| formula | symmetry | system | functional | remark | result |
|---|---|---|---|---|---|
| rhombohedral CuAgBa<sub>2</sub> | R3m, no. 160 | - | AM05 | - | lowest optical phonon at the zone centre (negative if imaginary) 48.99 cm⁻¹ |
| orthorhombic ZrGeO<sub>4</sub> | Cmmm, no. 65 | at 4 GPa | GGA-PBEsol | - | lowest optical phonon at the zone centre (negative if imaginary) 106.4 cm⁻¹ |
| rhombohedral GeBiTe<sub>3</sub> | R-3, no. 148 | +4.5% uniaxial strain along [1-100], other dimensions held | r2SCAN+D3(BJ) | - | lowest optical phonon at the zone centre (negative if imaginary) 30.42 cm⁻¹ |
| TaNbAs4 | Cm | +3% uniaxial strain along [001] | GGA-PBEsol | - | lowest optical phonon at the zone centre (negative if imaginary) 121.6 cm⁻¹ |
| monoclinic TiZrTe<sub>4</sub>Br<sub>4</sub> | C2, no. 5 | - | rev-vdW-DF2 | - | lowest optical phonon at the zone centre (negative if imaginary) 46.83 cm⁻¹ |
| BaTiN2 | #129 | - | r²SCAN | - | lowest optical phonon at the zone centre (negative if imaginary) 80.84 cm⁻¹; mean lattice thermal conductivity at 300 K 9.521 W/(m K); lattice thermal conductivity across the c axis at 300 K 10.83 W/(m K); lattice thermal conductivity along the c axis at 300 K 6.901 W/(m K); mean lattice thermal conductivity at 300 K with a single isotope of each element 9.591 W/(m K) |
| tetragonal Au<sub>4</sub>O<sub>3</sub> | I4<sub>1</sub>/amd, no. 141 | - | MACE-MPA-0 (machine-learned potential) | - | lowest optical phonon at the zone centre (negative if imaginary) 34.61 cm⁻¹ |
| tetragonal PdTa | P4/nmm, no. 129 | +1.6% uniaxial strain along [100] | GGA-PBEsol | - | lowest optical phonon at the zone centre (negative if imaginary) 132.1 cm⁻¹ |
| beta-KrF2 | P42/mnm | - | PET-OMat-S+D3(BJ) (machine-learned potential) | doubtful: it relaxed to a cell whose proportions differ from the given one's by over 8% | lowest optical phonon at the zone centre (negative if imaginary) -44.67 cm⁻¹ |
| zinc-blende GaAs | F-43m | +0.75% shear strain between [110] and [001] | GGA-PBEsol | - | lowest optical phonon at the zone centre (negative if imaginary) 262.8 cm⁻¹ |
| TaMo8 | I4/mmm | at 1.5 GPa | EAM (force field) | - | lowest optical phonon at the zone centre (negative if imaginary) 113.4 cm⁻¹ |
| kotulskite (PdTe) | P6<sub>3</sub>/mmc, no. 194 | - | CHGNet 0.3.0 (machine-learned potential) | - | lowest optical phonon at the zone centre (negative if imaginary) -56.55 cm⁻¹ |
| tetragonal WTiGeSi<sub>3</sub> | P4mm, no. 99 | - | PET-OMAD-S (machine-learned potential) | - | lowest optical phonon at the zone centre (negative if imaginary) 161.2 cm⁻¹ |
| cubic NbYO<sub>4</sub> | F-43m, no. 216 | - | r2SCAN+D3(BJ) | - | lowest optical phonon at the zone centre (negative if imaginary) 36.87 cm⁻¹; mean electronic relative permittivity 2.226; long-wavelength refractive index (mean over directions) 1.492; birefringence (extraordinary less ordinary index) 0.000 |
| monoclinic CuTi<sub>2</sub> | P2<sub>1</sub>/m, no. 11 | - | PET-MAD-S 1.6 (machine-learned potential) | doubtful | lowest optical phonon at the zone centre (negative if imaginary) 87.08 cm⁻¹ |
| tetragonal Ga<sub>2</sub>CaSiN<sub>4</sub> | I-42m, no. 121 | - | GGA-PBEsol | - | lowest optical phonon at the zone centre (negative if imaginary) 191.9 cm⁻¹; mean electronic relative permittivity 5.852; long-wavelength refractive index (mean over directions) 2.419; birefringence (extraordinary less ordinary index) -0.045 |
| tetragonal AlInCu<sub>2</sub>Se<sub>4</sub> | I-4, no. 82 | +0.75% biaxial strain in the (001) plane | GGA-PBEsol | - | lowest optical phonon at the zone centre (negative if imaginary) 57.93 cm⁻¹ |
| LaCoNiP2 | I-4m2 | -1% biaxial strain in the (001) plane | GGA-PBEsol | - | lowest optical phonon at the zone centre (negative if imaginary) 119.9 cm⁻¹ |
| monoclinic NbTaLa<sub>2</sub>Se<sub>8</sub> | C2, no. 5 | on the lattice of Lu2TaNbSe8 | GGA-PBEsol | - | lowest optical phonon at the zone centre (negative if imaginary) 27.38 cm⁻¹ |
| trigonal Au<sub>2</sub>ScYGe<sub>2</sub> | P3m1, no. 156 | +1.6% biaxial strain in the (0001) plane | GGA-PBEsol | - | lowest optical phonon at the zone centre (negative if imaginary) 68.99 cm⁻¹ |
| AgCuIn$_2$Te$_4$ | I$\bar{4}$2m, No. 121 | (001) plane strained biaxially by -1% | PET-OMat-S (machine-learned potential) | - | lowest optical phonon at the zone centre (negative if imaginary) 36.06 cm⁻¹ |
| ReTiB2 | Amm2 | - | r²SCAN | - | lowest optical phonon at the zone centre (negative if imaginary) 205.7 cm⁻¹ |
| cubic ZrAg<sub>3</sub>KSe<sub>4</sub> | P-43m, no. 215 | +1.6% uniaxial strain along [110] | PET-OMat-S (machine-learned potential) | - | lowest optical phonon at the zone centre (negative if imaginary) 38.46 cm⁻¹ |
| rhombohedral Ga<sub>2</sub>Se<sub>2</sub>Te | R-3m, no. 166 | - | r2SCAN+rVV10 | - | lowest optical phonon at the zone centre (negative if imaginary) -50.61 cm⁻¹ |